Computed values

[r2SCAN meta-GGA] trigonal InRh3Sc2 (P-3m1): crystallographic density Dx = 8.67 g/cm³, energy relative to the most stable decomposition products = 8 meV atom⁻¹, cohesive energy per atom = 5.43 eV per atom, D(EF) = 0.188 per eV per atom
[r2SCAN meta-GGA] tetragonal CoFe2Si (P4mm): principal component of the electric field gradient at the cobalt site = -4.25 ×10²¹ V/m², Co-site field-gradient asymmetry parameter = 0.00, magnitude of the Co quadrupole coupling constant = 43.2 MHz, highest-frequency Co NQR line = 9.26 MHz, principal component of the electric field gradient at the silicon site = -1.09 ×10²¹ V/m², Si-site field-gradient asymmetry parameter = 0.00
[optB88-vdW] tetragonal Cd2AgPt3 (P4/mmm), in the unit cell of Pt3AgZn2: density of states within about 0.2 eV of the Fermi energy = 0.286 states/eV per atom
[r2SCAN meta-GGA] m-hafnium oxide: axial thermal expansivity (1/a)(da/dT) at 300 K = 5.5 ×10⁻⁶ K⁻¹, linear thermal expansion coefficient αb at 300 K = 1.9 ×10⁻⁶ K⁻¹, linear thermal expansion coefficient along the c axis at 300 K = 9.0 ×10⁻⁶ K⁻¹ [experimental value: linear thermal expansion coefficient = 5.8 10⁻⁶/K (monoclinic, ceramic, mean up to the upper temperature), linear thermal expansion coefficient = 6.3 10⁻⁶/K (monoclinic, ceramic, mean value up to 1200 °C)]